Computed values

According to r2SCAN meta-GGA, YTbO2Te (No. 11) has an effective mass mn* for electrons 13° away from [10−1] of 0.44 m_0, an electron effective mass along b of 0.92 m_0 and an effective mass mn* for electrons 21° away from [101] of 0.94 m_0.
According to r2SCAN+U, CaMnF5 (C2/c) has an electron effective mass along b of 2.7 m_0 and an effective mass mn* for electrons 13° away from [101] of 42 m_0.
At the r2SCAN+U level, MgCrVP2O8F2 (No. 1) shows a me* at 3° from a of 1.8 m_0 and an effective mass of electrons (4° from the normal to the a–c plane) of 19 m_0.
At the r2SCAN+U level, WBaF6 (No. 12) shows an electron effective mass at 2° from the normal to the ab plane of 40 m_0 and an electron effective mass along b of 47 m_0.
According to r2SCAN meta-GGA, OsAg6F12 (No. 148) has an effective mass of electrons along the crystallographic c axis of 26 m_0.
According to r2SCAN meta-GGA, LaCaSrSbO6 (No. 7) has an electron effective mass along b of 0.63 m_0, a me* at 5° from a of 0.71 m_0 and an electron effective mass at 5° from the normal to the ab plane of 0.72 m_0.
According to r2SCAN meta-GGA, BaCuCr2O8 (P-1) has a me* at 5° from a of 4.4 m_0 and an effective mass of electrons (7° from the normal to the a–c plane) of 37 m_0.
At the r2SCAN+U level, Cr3Mg2O8 (No. 2) shows an effective mass mn* for electrons 8° away from [01−1] of 2.0 m_0, an effective mass mn* for electrons 7° away from [011] of 7.8 m_0 and a me* (6° from a*) of 17 m_0.
According to r2SCAN+rVV10, Ge3SeS2 (P21/m) has a me* at 8° from a of 0.15 m_0, an electron effective mass along b of 0.18 m_0 and an electron effective mass at 8° from the normal to the ab plane of 0.73 m_0.
At the r2SCAN meta-GGA level, LaCaNaF6 (No. 143) shows an effective mass of electrons along the crystallographic c axis of 12 m_0.
At the r2SCAN meta-GGA level, PuCdSr2O6 (No. 14) shows an effective mass of electrons along the crystallographic c axis of 8.4 m_0 and an electron effective mass along b of 8.7 m_0.
According to r2SCAN+rVV10, CaSrPCl (No. 156) has an electron effective mass in the ab plane of 0.63 m_0 and an effective mass of electrons along the crystallographic c axis of 1.1 m_0.